Simulation summary

Task: estimate the PET-OMat-S (machine-learned potential) result for Ca2BeN2 (I4/mmm, no. 139).
Answer: volume of the conventional unit cell 146.9 Å³, number of atoms in the cell 10 and volume per atom 14.69 Å³

Q: What does HSE06 hybrid DFT give for Cd4AtCl7 (P1, no. 1) (remark: doubtful: it relaxed to a cell whose proportions differ from the given one's by over 8%)?
A: The volume of the conventional unit cell (Z = 1) is 461.1 Å³.

Q: What does DFT (PBEsol) give for Ag3Pd (Pm-3m, no. 221)?
A: The volume of the conventional unit cell is 64.13 Å³, the number of formula units Z is 1 and the volume per atom is 16.03 Å³.

Q: What does optB86b-vdW give for Mg2CdZn2S5 (I-4m2)?
A: The volume of the conventional unit cell is 439.9 Å³ and the number of atoms in the cell is 20.

Task: estimate the LAK result for cesium nitrate (P3_1, no. 144).
Answer: volume of the conventional unit cell 769.9 Å³ and number of atoms in the cell 45

Task: estimate the r²SCAN+U result for Rb2Co3F8 (C2/m, no. 12).
Answer: volume of the conventional unit cell 427.4 Å³ and number of formula units Z 2

Q: What does HSE06 hybrid DFT give for YCoC (P42/mmc) (remark: doubtful)?
A: The volume of the conventional unit cell is 94.06 Å³ and the number of atoms in the cell is 6.

Task: estimate the HSE06 hybrid DFT result for silver selenate (Fddd, no. 70).
Answer: volume of the conventional unit cell 856.2 Å³, number of atoms in the cell 56 and volume per atom 15.29 Å³